Calculated properties

| Formula | Symmetry | Theory | Unit cell volume (16 atoms) [Å³] |
|---|---|---|---|
| trigonal ZrSi7C4Ge4 | P3m1, no. 156 | rev-vdW-DF2 | 243.2 |